Calculated properties

When the V-Cr-Ir compound V₂CrIr₉ (P4/mmm) is calculated with DFT-r2SCAN, the net moment is 0.1 μB per atom.

We ran DFT-r2SCAN on the Sr-Co-Zn compound SrCoZn₁₁ (C2/m) and found that its net moment is 0.0 μB per atom.

We ran r²SCAN+rVV10 on hafnium ruthenium selenide (HfRu₂Se₆) (Pm) and found that its net moment is 0.0 μB per atom.

When aluminum niobium oxide (Al₃NbO₆) (P2₁/c) is calculated with DFT-r2SCAN, the net moment is 0.0 μB per atom.